Simulation summary

With r2SCAN+rVV10, we obtain for the GaInZnS$_{4}$ (1 0 3) surface [I-4, tetragonal] a surface energy γ of 0.79 J/m2.
Calculations on the Tl$_{2}$Li$_{3}$Br$_{5}$ (0 1 0) surface [C2/m, monoclinic] (4.2 Å slab) with r²SCAN yield a surface energy γ of 0.18 J/m2.